First-principles data

Formula, Space group, Theory, Result
Zr2CI2, P-3m1, r²SCAN+rVV10, sliding barrier ΔE_slide 1.77 meV Å⁻²; sliding barrier ΔE_slide (larger value if there are two inequivalent gaps) 1.77 meV Å⁻²
MnAlCl6, C2, r²SCAN+rVV10, sliding barrier ΔE_slide 0.86 meV Å⁻²
Rb8H3S, R-3m, r²SCAN+rVV10, sliding barrier ΔE_slide 0.24 meV Å⁻²; sliding barrier ΔE_slide (larger value if there are two inequivalent gaps) 0.24 meV Å⁻²
AsSe2, C2/m, r²SCAN+D4, sliding barrier ΔE_slide 1.26 meV Å⁻²; sliding barrier ΔE_slide (larger value if there are two inequivalent gaps) 1.26 meV Å⁻²
MnPSe3, R-3, r²SCAN+rVV10, sliding barrier ΔE_slide 1.45 meV Å⁻²; sliding barrier ΔE_slide (larger value if there are two inequivalent gaps) 1.45 meV Å⁻²
CaMnI4, C2/m, r²SCAN+rVV10, sliding barrier ΔE_slide 1.05 meV Å⁻²; sliding barrier ΔE_slide (larger value if there are two inequivalent gaps) 1.05 meV Å⁻²
MnTiSe5, P21/m, r²SCAN+rVV10, sliding barrier ΔE_slide 3.77 meV Å⁻²; sliding barrier ΔE_slide (larger value if there are two inequivalent gaps) 3.77 meV Å⁻²
K2La2Se3, R-3m, r²SCAN+rVV10, sliding barrier ΔE_slide 0.24 meV Å⁻²; sliding barrier ΔE_slide (larger value if there are two inequivalent gaps) 0.24 meV Å⁻²
Y6CN2, C2/m, r²SCAN+rVV10, sliding barrier ΔE_slide 3.63 meV Å⁻²; sliding barrier ΔE_slide (larger value if there are two inequivalent gaps) 3.63 meV Å⁻²
Ge2Si5H2, Cm, r²SCAN+D4, sliding barrier ΔE_slide 1.11 meV Å⁻²; sliding barrier ΔE_slide (larger value if there are two inequivalent gaps) 1.11 meV Å⁻²
MnGe2Se4, P-1, r²SCAN+rVV10, sliding barrier ΔE_slide 3.78 meV Å⁻²; sliding barrier ΔE_slide (larger value if there are two inequivalent gaps) 3.78 meV Å⁻²
MnCrO3(SeO3), P21, r²SCAN+U+rVV10, sliding barrier ΔE_slide 17.84 meV Å⁻²; sliding barrier ΔE_slide (larger value if there are two inequivalent gaps) 17.84 meV Å⁻²